Computed values

Q: What does r2SCAN give for Pb3O4 (Pbam)?
A: The unit cell volume is 238.6 Å³ and the number of formula units Z is 2.

Task: estimate the HSE06 result for AgCd5 (I4/mcm).
Answer: unit cell volume 540.6 Å³ and number of formula units Z 4

Q: What does r²SCAN+rVV10 give for Ga₂Ag₃Ni₃ (Pmmm)?
A: The volume of the unit cell (Z = 1) is 108.9 Å³.

Q: What does PBE0 give for In₇AgSi₄F₂₄ (P4̄3m)?
A: The cell volume V (36 atoms) is 618.5 Å³ and the volume per atom is 17.18 Å³.

Q: What does r²SCANh give for Ti2GaN (P63/mmc)?
A: The cell volume V is 102.3 Å³ and the number of formula units Z is 2.

Q: What does PET-OMat-S (machine-learned potential) give for B₄N₃Sb (Cm)?
A: The unit cell volume is 177.4 Å³, the number of formula units Z is 2 and the volume per atom is 11.09 Å³.

Task: estimate the r2SCAN result for Ga₅InAsSb₅ (Cm).
Answer: volume of the unit cell 690.5 Å³ and number of formula units Z 2

Task: estimate the rev-vdW-DF2 result for PtGa8Ge3Br32 (C2/m).
Answer: volume of the conventional unit cell (Z = 2) 2857 Å³

Q: What does MS-B86bl give for CdPb₄S₃Se₂ (R3m)?
A: The volume of the unit cell (hexagonal axes) is 799.3 Å³ and the number of formula units Z is 3.

Task: estimate the PBEsol result for GaGdO₃ (Pm3̄m).
Answer: unit cell volume 55.20 Å³, number of atoms in the cell 5 and volume per atom 11.04 Å³

Task: estimate the PBE result for AlInYN₃ (P3m1).
Answer: conventional cell volume (Z = 1) 72.69 Å³

Task: estimate the r²SCAN+rVV10 result for Fr2YbInI6 (Fm-3m).
Answer: unit cell volume (40 atoms) 1854 Å³ and volume per atom 46.35 Å³

Task: estimate the PBEsol result for ZrLi₂Cs₂Se₄ (C222).
Answer: volume of the unit cell (18 atoms) 555.9 Å³

Task: estimate the rigid-ion Morse (force field) result for SnTi₂Sr₂BaO₉ (P3m1).
Answer: cell volume (Z = 1) 191.2 Å³ and volume per atom 12.75 Å³

Q: What does r²SCAN+rVV10 give for vacancy-ordered double perovskite Cs₂TeCl₆?
A: The cell volume is 1117 Å³, the number of formula units Z is 4 and the volume per atom is 31.03 Å³.

Task: estimate the PBEsol result for WNb₂Hf₂C₅ (R3m).
Answer: unit cell volume (hexagonal axes, 30 atoms) 338.3 Å³

Q: What does r²SCAN+SOC give for Fr2TlInI6 (Fm-3m)?
A: The volume of the unit cell is 1939 Å³ and the number of atoms in the cell is 40.

Task: estimate the LDA result for RbLaSi4 (C2221).
Answer: cell volume (24 atoms) 544.4 Å³ and volume per atom 22.69 Å³

Q: What does LDA give for AlPrGe (I4₁md)?
A: The unit cell volume is 251.6 Å³, the number of formula units Z is 4 and the volume per atom is 20.97 Å³.

Task: estimate the r²SCAN+rVV10 result for BiZr₂Sb (P6₃/mmc).
Answer: cell volume V (8 atoms) 204.0 Å³

Task: estimate the PBEsol result for TiO₂ (P3₁21).
Answer: cell volume (9 atoms) 177.3 Å³ and volume per atom 19.70 Å³

Q: What does PBEsol give for InSc₃YN₅ (Imm2)?
A: The cell volume V is 242.2 Å³, the number of atoms in the cell is 20 and the volume per atom is 12.11 Å³.

Q: What does r2SCAN give for Rb5AuSn4 (Cm)?
A: The volume of the unit cell is 1928 Å³ and the number of formula units Z is 4.

Task: estimate the r²SCAN+U result for NiGeO₂ (P2₁).
Answer: unit cell volume (Z = 4) 238.2 Å³

Q: What does r2SCAN give for ordered MgSn₀.₅Si₀.₅P₂ (I4̄)?
A: The volume of the conventional unit cell (16 atoms) is 365.3 Å³.

Q: What does MACE-MPA-0 (machine-learned potential) give for SnGe3STe3 (Pm)?
A: The unit-cell volume (8 atoms) is 224.8 Å³ and the volume per atom is 28.09 Å³.

Task: estimate the PBE result for B₂AlN₃ (I4̄m2).
Answer: conventional cell volume 88.69 Å³ and number of formula units Z 2

Q: What does r2SCAN give for Al₂MgCaSi₂N₆ (Pc)?
A: The unit-cell volume is 267.6 Å³ and the number of atoms in the cell is 24.

Task: estimate the HSE06 result for CsGeSb (P3m1).
Answer: conventional cell volume (3 atoms) 108.4 Å³

Task: estimate the r²SCAN-L result for TiTaNbAl5 (P4/mmm).
Answer: volume of the conventional unit cell 128.3 Å³ and number of atoms in the cell 8

Task: estimate the PET-MAD-S 1.6 (machine-learned potential) result for MgIn2SnAs4 (Aem2).
Answer: conventional cell volume (Z = 4) 899.9 Å³

Task: estimate the GFN1-xTB (tight binding) result for ordered GaAs₀.₇₅Sb₀.₂₅ (P3m1).
Answer: cell volume 202.4 Å³ and number of atoms in the cell 8